Simulation summary

- NaAgSnBr4 [Imma]: r²SCAN+SOC r2SCAN gap with the coupling 2.53 eV
- Cd3HgBr8 [R-3m, #166]: r²SCAN+SOC r2SCAN gap with the coupling 2.18 eV
- Ra2Sc2O5 [Pbam]: r²SCAN+SOC r2SCAN gap with the coupling 2.98 eV
- BaPdP2O8 [R-3, #148]: r²SCAN+SOC r2SCAN gap with the coupling 2.00 eV
- TiAg2SiO5 [P4/nmm, #129]: r²SCAN+SOC r2SCAN gap with the coupling 1.84 eV
- tin(II) phenylphosphonate [Cc, #9]: r²SCAN+SOC r2SCAN gap with the coupling 3.84 eV
- La2SiO4CN2 [P-1, #2]: r²SCAN+SOC r2SCAN gap with the coupling 4.11 eV
- Al2BeS4 [I-4, #82]: r²SCAN+SOC r2SCAN gap with the coupling 3.37 eV